Crystal & Symmetry & Case & Method & Remark & Result & measured \\
\hline
Zr2TaRu5B2 & P4/mbm & - & DFT (r2SCAN) & - & unscreened plasma energy of free electrons 2.85 eV; least unscreened plasma energy over polarisations 2.74 eV; lowest plasmon 23.60 eV; sunlight absorbed by an opaque piece 48 %; daylight through a 10 nm film 14 %; width of hyperbolic range 0.00 eV & - \\
NH₄BeF₃ & P2₁/c & - & r2SCAN+rVV10 & - & electron mass (at 11° from the normal to the ab plane) 0.57 m_e; electron mass (at 11° from a) 0.63 m_e; electron mass (along b) 0.65 m_e & - \\
SrCa(O2)2 & C2/m & (100) surface & DFT (r2SCAN) & - & surface ionization energy 5.31 eV & - \\
Sc2Cu2Zn3 & C2/m & - & DFT (r2SCAN) & - & permittivity at 633 nm (ε1) -7.4; permittivity at 633 nm (ε2) 16 & - \\
InMnBr₃ & Pnma & - & r2SCAN+U+rVV10 & - & net moment 0.00 μB/atom & - \\
ML ZrS₃/Pd(111) interface & - & - & r2SCAN+rVV10 with HSE06 band edges & the sheet didn't stay whole; this method failed a lab check: a barrier's change between two contacts, against spectra & electron barrier 0.549 eV; hole barrier 1.48 eV & - \\
Sc₃As₂Te & I4/mmm & neutral interstitial Sc, 30-atom host supercell & hybrid DFT (HSE06) & - & density of states within about 0.4 eV of the Fermi level 0.385 states/eV per atom & - \\
(112) ordered Mg₀.₅Cd₀.₅Te surface & P-4m2 & - & DFT (r2SCAN) & - & surface ionization energy 5.84 eV & - \\
La₃SeI₇ & P3m1 & - & r2SCAN+rVV10 & - & calculated least direct gap 2.99 eV; calculated band gap with spin-orbit coupling 2.75 eV & - \\
palmierite-type Ba₃P₂O₈ & - & - & hybrid DFT (HSE06) & - & calculated band gap 7.00 eV & - \\
ZnGe₀.₃₅₇Si₀.₆₄₃As₂ & I-42d & disordered solid solution & DFT (r2SCAN) & - & mean nearest neighbour distances (Ge–As) 2.43 Å; mean nearest neighbour distances (Si–As) 2.37 Å & - \\
Zr3As & P42/n & - & DFT (PBEsol) & - & plasma energy (a) 1.5 eV; plasma energy (c) 1.7 eV & - \\
CsMnBr3 & P63/mmc & - & DFT (r2SCAN) & - & cohesive energy 3.20 eV per atom & - \\
Al₂Ir₂NiCoHf₂ & P-4m2 & - & DFT (r2SCAN) & - & sizes of spin moments (with spin-orbit coupling, Co) 1.51 μB; sizes of spin moments (with spin-orbit coupling, Ni) 0.00 μB; net spin moment (with spin-orbit coupling) 0.00 μB per formula unit & - \\
Zr₂Te₃ & C2/m & - & r2SCAN+rVV10 & metallic, and in good metals electrons carry most of the heat & bulk over shear modulus 1.60; longitudinal sound speed 3.91 km/s; transverse sound speed 2.28 km/s; mean sound speed 2.53 km/s; Debye temperature 247 K; minimum lattice thermal conductivity 0.51 W/(m K) & - \\
(001) LaCaSb₄ surface & Cmmm & terminated by half a layer of Ca over 2 Sb & r2SCAN+rVV10 & - & tensile surface stress averaged over directions -0.4 N/m & - \\
Rb2NpZrO6 & Fm-3m & - & r2SCAN+U & - & field gradient Vzz (O) 3.37 ×10²¹ V/m²; field gradient's asymmetry (O) 0.00; quadrupole coupling size (O) 2.09 MHz; highest NQR line (O) 0.626 MHz & - \\
NaCuS & P63/mmc & - & TASK & - & mean electron mass 0.23 m_e & - \\
Al₃CuRu₂ & Amm2 & - & hybrid DFT (HSE06) & - & elastic Debye temperature 502.2 K & - \\
Al₈Fe₃Mn & P4/mmm & - & DFT (r2SCAN) & - & shear modulus 113.3 GPa; Young's modulus 271 GPa & - \\
ThCaTl₂Te₄ & P2/m & - & r2SCAN+rVV10 & - & volume 35.8 Å³/atom & - \\
CaCuGa6 & P4/mmm & - & DFT (r2SCAN) & - & interband ε2 (3 eV) 21; interband ε2 (5 eV) 5.6 & - \\
CaIrSn & P-62m & (10-10) surface, 6.2 Å film & hybrid DFT (HSE06) & doubtful: it includes the strain energy of another functional's geometry & surface energy 1.10 J/m2 & - \\
IrCa₄O₆ & R-3c & - & DFT (r2SCAN) & - & absorption of a small sphere in water (400 to 700 nm) 3.4 μm²/μm³; absorption of a small sphere in water (700 to 1350 nm) 0.22 μm²/μm³ & - \\
RhVTa & Amm2 & - & DFT (r2SCAN) & - & mean Bader charge (Ta) 0.78 e; mean Bader charge (V) 0.51 e; mean Bader charge (Rh) -1.29 e & - \\
Sn₃BaS₄ & Pm & - & hybrid DFT (HSE06) & - & calculated least direct gap 1.28 eV & - \\
Cu₆Ca₂Sr & P6/mmm & - & DFT (r2SCAN) & - & bulk modulus 56 GPa & - \\
Mo₃C₂ & C2/m & - & isotropic Eliashberg theory in PBEsol & - & superconducting temperature by isotropic Eliashberg theory 15.5 K & Mo3C2 (complex hexagonal, P63/mmc): superconducting temperature 9 K (transition midpoint, quenched, sensitive to quench severity) \\
TaSi₂ in contact with Si(001), with interfacial Al & - & - & r2SCAN with HSE06 band edges & this method failed its lab check & electron barrier 0.65 eV; hole barrier 0.47 eV & - \\
In₂MnI₈ & C2/m & - & r2SCAN+U+rVV10 & - & Curie Weiss temperature -2.5 K & - \\
monoclinic fergusonite-type NbHoO₄ & - & hole transport & hybrid DFT (HSE06) & - & highest power factor over relaxation time (300 K) 9.7 ×10¹⁰ W/(m K² s); highest power factor over relaxation time (600 K) 25 ×10¹⁰ W/(m K² s); highest power factor over relaxation time (900 K) 34 ×10¹⁰ W/(m K² s) & - \\
TiHfN₂O & I4mm & - & DFT (PBEsol) & - & bulk modulus 170 GPa & - \\